LiH$_{2}$AsO$_{4}$ [Pna2$_{1}$, #33], (010) slab, top layer Li, then 2 O by r²SCAN → filled surface-state level above E$_{v}$ 0.50 eV, scalar surface stress ½ Tr f (positive if tensile) 0.6 N/m
KAuF$_{6}$ [R-3m, #166], (01-12) slab, top layer F, then 2 F by r²SCAN → filled surface-state level above E$_{v}$ 0.25 eV, scalar surface stress ½ Tr f (positive if tensile) 0.3 N/m
rock-salt SrO, (210) slab, top layer SrO, then SrO by r²SCAN → filled surface-state level above E$_{v}$ 0.29 eV, energy of the lowest unoccupied surface state below the CBM 0.71 eV, scalar surface stress ½ Tr f (positive if tensile) 0.6 N/m
chernovite (YAsO$_{4}$), (101) slab, top layer Y, then 2 O by r²SCAN → filled surface-state level above E$_{v}$ 0.40 eV, scalar surface stress ½ Tr f (positive if tensile) 0.5 N/m
SrBiSe$_{2}$F [P4/nmm, #129], (001) slab, top layer Se, then Bi by r²SCAN+rVV10 → filled surface-state level above E$_{v}$ 0.24 eV, scalar surface stress ½ Tr f (positive if tensile) 0.4 N/m
Ca$_{5}$MnO$_{6}$ [C2/m, #12], (51-1) slab, top layer Ca$_{5}$MnO$_{6}$, then Ca$_{5}$MnO$_{6}$ by r²SCAN+U → filled surface-state level above E$_{v}$ 0.15 eV, energy of the lowest unoccupied surface state below the CBM 0.74 eV, scalar surface stress ½ Tr f (positive if tensile) 2.2 N/m
Hg$_{5}$O$_{4}$Cl$_{2}$ [Ibam, #72], (010) slab, top layer a half layer of Hg, then Cl by r²SCAN → filled surface-state level above E$_{v}$ 0.22 eV, scalar surface stress ½ Tr f (positive if tensile) -0.6 N/m
monoclinic Sr$_{2}$MnMoO$_{6}$, (10-1) slab, top layer O, then O and O by r²SCAN+U → filled surface-state level above E$_{v}$ 0.33 eV, scalar surface stress ½ Tr f (positive if tensile) 0.8 N/m